Computed values

C2 Ge1 Si1 (space group Ama2) / GFN1-xTB (tight binding) / cell volume 237.1 Å³ / number of atoms in the cell 16
As1 O3 Pu3 (space group R3̄) / r²SCAN / cell volume (hexagonal axes) 831.2 Å³ / number of formula units Z 6 / volume per atom 19.79 Å³
Fe1 W1 (space group Cmmm) / HSE / cell volume 154.8 Å³ / number of formula units Z 6
Al1 Cu1 Pd1 Rh1 (space group F4̄3m) / GGA-PBEsol / cell volume 209.1 Å³ / number of atoms in the cell 16
MgCd2Te3 (space group Cmc21) / r²SCAN+D4 / cell volume 824.2 Å³ / number of atoms in the cell 24
Nb4 Pt1 (space group C2/m) / PET-OMat-S (machine-learned potential) / cell volume (10 atoms) 175.9 Å³
Cd1 Cu4 Mn1 S8 Sn2 (space group Amm2) / PET-OMat-S (machine-learned potential) / cell volume 676.2 Å³ / number of formula units Z 2 / volume per atom 21.13 Å³
Hf6 Mn1 N2 V1 (space group Amm2) / GGA-PBEsol / cell volume 312.6 Å³ / number of atoms in the cell 20
Hg4Zn6Te5SSe4 (space group Pm) / Stillinger-Weber (force field) / cell volume (20 atoms) 540.2 Å³
C2 Sn2 Ta3 Ti1 (space group P3m1) / GGA-PBEsol / cell volume 121.4 Å³ / number of formula units Z 1
C3O6 (space group P41212) / optB86b-vdW / cell volume (36 atoms) 445.7 Å³
Ge1 Ti1 Y1 (space group P4/nmm) / optB88-vdW / cell volume 126.7 Å³ / number of formula units Z 2 / volume per atom 21.11 Å³